Computed values

Within DFT (r2SCAN), Sr$_{2}$FeNbO$_{6}$ (strontium iron niobate) (Fm$\bar{3}$m, No. 225) (remark: not the ground state; doubtful: two programs disagree under PBEsol) is found to have a volume per atom of 12.6 Å^3/atom.
Y$_{2}$Au$_{4}$ZnSi$_{3}$ (yttrium gold zinc silicide) (P$\bar{4}$m2, No. 115) was studied in DFT (r2SCAN) (remark: metallic, and in good metals electrons carry most of the heat), where its K/μ equals 3.00, its v$_{l}$ equals 4.24 km s⁻¹, its speed of sound (transverse waves) equals 2.03 km s⁻¹, its average sound speed v$_{avg}$ equals 2.29 km s⁻¹, its T$_{D}$ equals 257 K and its theoretical minimum κ$_{L}$ equals 0.66 W/mK.
Within r2SCAN+rVV10, Na3Ce2NpSe6 (C2/m) is found to have an energy above the convex hull of 0.0 meV per atom, a cohesive energy (E$_{coh}$) of 4.65 eV atom⁻¹, a ρ of 5.41 g/cm3 and a spin-orbit-corrected formation energy per atom of -1.846 eV atom⁻¹.
Ta$_{2}$Co$_{2}$AlSb (tantalum cobalt aluminum antimonide) (I$\bar{4}$2d, No. 122) was studied in r2SCAN + SOC (remark: The undoped crystal's own electrons and holes change the coefficient by 10 μV/K or more up to 10¹⁹ per cm³ at 900 K, and the second set's often at heavier doping and lower temperature too. Those values hang on the gap, and on giving electrons and holes the same relaxation time. HSE06 gives these bands a gap of 1.31 eV), where its intrinsic Seebeck coefficient along the a axis at 600 K equals 33 uV/K, its intrinsic Seebeck coefficient along the a axis at 900 K equals -131 uV/K, its intrinsic Seebeck coefficient along the c axis at 600 K equals -349 uV/K and its intrinsic Seebeck coefficient along the c axis at 900 K equals -301 uV/K.